Computed values

## CoCd2 [Fddd, No. 70]
PET-OMat-S (machine-learned potential) results
cell volume (Z = 16): 875.5 Å³
volume per atom: 18.24 Å³

## orthorhombic SiSe2 [Ibam, No. 72]
r²SCAN+D3(BJ) results
cell volume: 335.9 Å³
number of formula units Z: 4
volume per atom: 27.99 Å³

## matlockite-type SrFBr [P4/nmm]
PBEsol results
cell volume: 127.6 Å³
number of formula units Z: 2

## LaBiNiO6 [P312, No. 149]
r²SCAN+U results
cell volume: 122.4 Å³
number of formula units Z: 1

## rock-salt BaTe [Fm-3m, No. 225]
r2SCAN results
cell volume: 352.4 Å³
number of formula units Z: 4

## Ni10Sn5P3 [P-1]
r2SCAN results
cell volume (36 atoms): 514.4 Å³
volume per atom: 14.29 Å³

## Na3MgPu2S6 [C2/m]
r2SCAN results
cell volume: 535.7 Å³
number of formula units Z: 2
volume per atom: 22.32 Å³

## CdGa2S3Se [P1]
r²SCANh results
cell volume (Z = 1): 165.0 Å³

## I-Cu2WS4
PBE+D3(BJ) results
cell volume (Z = 2): 285.6 Å³

## LiBe2BO3F2 [R32, No. 155]
PBEsol results
remark: doubtful
cell volume (hexagonal axes, Z = 3): 251.3 Å³
volume per atom: 9.307 Å³

## VMo3O11F [Pc]
r2SCAN results
cell volume (32 atoms): 415.7 Å³
volume per atom: 12.99 Å³

## Hg2AlBr4 [P-1, No. 2]
r²SCAN+D4 results
cell volume: 442.0 Å³
number of atoms in the cell: 14
volume per atom: 31.57 Å³

## RbCuZrS3 [Cmcm, No. 63]
r²SCAN+rVV10 results
cell volume: 533.3 Å³
number of atoms in the cell: 24

## Al5N2As3 [R3m, No. 160]
optB88-vdW results
cell volume (hexagonal axes): 533.7 Å³
number of atoms in the cell: 30

## Fr3KCl4 [Cmmm, No. 65]
r2SCAN results
cell volume (Z = 2): 672.6 Å³

## AuInSn [R3m, No. 160]
MS-PBEl results
cell volume (hexagonal axes): 215.5 Å³
number of formula units Z: 3

## B20 CoGe [P213]
r2SCAN results
cell volume (8 atoms): 96.56 Å³
volume per atom: 12.07 Å³

## W4CuGa [I422]
HSE06 results
cell volume: 177.5 Å³
number of atoms in the cell: 12

## cubic K2GeF6
HSE06 results
cell volume: 577.8 Å³
number of formula units Z: 4
volume per atom: 16.05 Å³

## wurtzite Si0.5Ge0.5
Tersoff (force field) results
cell volume: 85.09 Å³
number of atoms in the cell: 4

## GaSbTe2 [R3m, No. 160]
r²SCAN+rVV10 results
cell volume (hexagonal axes, Z = 3): 373.4 Å³
volume per atom: 31.12 Å³

## ordered Hf0.75Ti0.25O2 [Amm2, No. 38]
SevenNet-l3i5 (machine-learned potential) results
cell volume: 263.9 Å³
number of atoms in the cell: 24

## CsOsF6 [R-3m, No. 166]
r2SCAN results
cell volume (hexagonal axes): 441.2 Å³
number of formula units Z: 3

## Cs2GeTe3 [Cmc2_1, No. 36]
r²SCAN+rVV10 results
cell volume: 1228 Å³
number of formula units Z: 4

## chalcostibite CuSbS2
HSE06+D3 results
cell volume (16 atoms): 326.7 Å³

## ScPtAs [P-62m]
r2SCAN results
cell volume: 155.2 Å³
number of formula units Z: 3

## Eu2CaO3 [C2/c, No. 15]
PBE+U results
cell volume: 390.7 Å³
number of atoms in the cell: 24
volume per atom: 16.28 Å³

## MgSnZn2Te4 [I-4, No. 82]
LDA results
cell volume: 506.1 Å³
number of formula units Z: 2
volume per atom: 31.63 Å³

## Th5Ni2Sb4Te4 [I-4, No. 82]
r²SCAN+rVV10 results
cell volume (Z = 2): 851.7 Å³

## Au2In3Sb [P-4m2, No. 115]
PET-OMat-S (machine-learned potential) results
cell volume: 151.9 Å³
number of formula units Z: 1

## SrSiP [P4/nmm]
MACE-MPA-0 (machine-learned potential) results
cell volume: 157.7 Å³
number of atoms in the cell: 6

## Zn3Al [I4/mmm, No. 139]
LDA results
cell volume (Z = 2): 114.2 Å³
volume per atom: 14.27 Å³